[r2SCAN] lead bromide fluoride (#129): B/G = 2.25, longitudinal wave speed c_L = 2.85 km s⁻¹, transverse sound velocity = 1.51 km s⁻¹, v_m = 1.69 km s⁻¹, Debye characteristic temperature = 178 K, theoretical minimum κ_L = 0.41 W m-1 K-1
[r2SCAN] Ni₅AlAs₂ (#71) (remark: metallic, and in good metals electrons carry most of the heat): B/G = 2.47, longitudinal wave speed c_L = 5.82 km s⁻¹, transverse sound velocity = 2.99 km s⁻¹, v_m = 3.34 km s⁻¹, Debye characteristic temperature = 428 K, theoretical minimum κ_L = 1.2 W m-1 K-1
[r2SCAN] BaSrBiSbO₆ (#2): B/G = 2.33, longitudinal wave speed c_L = 5.43 km s⁻¹, transverse sound velocity = 2.83 km s⁻¹, v_m = 3.17 km s⁻¹, Debye characteristic temperature = 381 K, theoretical minimum κ_L = 1.0 W m-1 K-1
[r2SCAN] La₂ScHfP₄ (#10) (remark: metallic, and in good metals electrons carry most of the heat): B/G = 1.59, longitudinal wave speed c_L = 5.59 km s⁻¹, transverse sound velocity = 3.27 km s⁻¹, v_m = 3.62 km s⁻¹, Debye characteristic temperature = 382 K, theoretical minimum κ_L = 0.85 W m-1 K-1
[r2SCAN] Y₅Rh₄Ga (#123) (remark: metallic, and in good metals electrons carry most of the heat): B/G = 2.92, longitudinal wave speed c_L = 4.48 km s⁻¹, transverse sound velocity = 2.17 km s⁻¹, v_m = 2.44 km s⁻¹, Debye characteristic temperature = 265 K, theoretical minimum κ_L = 0.66 W m-1 K-1
[r2SCAN] KTbCr₂O₈ (#19): B/G = 1.69, longitudinal wave speed c_L = 3.99 km s⁻¹, transverse sound velocity = 2.30 km s⁻¹, v_m = 2.55 km s⁻¹, Debye characteristic temperature = 310 K, theoretical minimum κ_L = 0.80 W m-1 K-1
[r2SCAN] Pt₇InBi₂P₂ (#139) (remark: metallic, and in good metals electrons carry most of the heat): B/G = 2.82, longitudinal wave speed c_L = 3.96 km s⁻¹, transverse sound velocity = 1.94 km s⁻¹, v_m = 2.18 km s⁻¹, Debye characteristic temperature = 242 K, theoretical minimum κ_L = 0.61 W m-1 K-1
[r2SCAN] Ti₂Pd₄Zn₃ (#12) (remark: metallic, and in good metals electrons carry most of the heat): B/G = 3.14, longitudinal wave speed c_L = 5.00 km s⁻¹, transverse sound velocity = 2.37 km s⁻¹, v_m = 2.66 km s⁻¹, Debye characteristic temperature = 325 K, theoretical minimum κ_L = 0.91 W m-1 K-1
[r²SCAN+rVV10] C10H6Br4Cl2CoN2 (P-4b2): B/G = 1.72, longitudinal wave speed c_L = 3.41 km s⁻¹, transverse sound velocity = 1.95 km s⁻¹, v_m = 2.17 km s⁻¹, Debye characteristic temperature = 269 K, theoretical minimum κ_L = 0.71 W m-1 K-1
[r2SCAN] TlFe₂S₃ (#11): B/G = 1.89, longitudinal wave speed c_L = 2.45 km s⁻¹, transverse sound velocity = 1.36 km s⁻¹, v_m = 1.52 km s⁻¹, Debye characteristic temperature = 159 K, theoretical minimum κ_L = 0.36 W m-1 K-1
[r²SCAN+U] BaVSi₂O₇ (#63): B/G = 1.83, longitudinal wave speed c_L = 6.54 km s⁻¹, transverse sound velocity = 3.67 km s⁻¹, v_m = 4.09 km s⁻¹, Debye characteristic temperature = 515 K, theoretical minimum κ_L = 1.4 W m-1 K-1
[r²SCAN+rVV10] BiInTe₂ (#160): B/G = 1.91, longitudinal wave speed c_L = 2.56 km s⁻¹, transverse sound velocity = 1.42 km s⁻¹, v_m = 1.58 km s⁻¹, Debye characteristic temperature = 145 K, theoretical minimum κ_L = 0.28 W m-1 K-1